Simulation summary

orthorhombic YFe3Co2 (Cmmm), transition: Curie by r2SCAN linear response, Monte Carlo → Curie temperature from linear-response exchange parameters 1774 K
cubic MnNi4In (F-43m), transition: Curie by PBE linear response, Monte Carlo → Curie temperature from linear-response exchange parameters 612 K
rhombohedral NiO (R3m), transition: Curie by r2SCAN linear response, Monte Carlo → Curie temperature from linear-response exchange parameters 452 K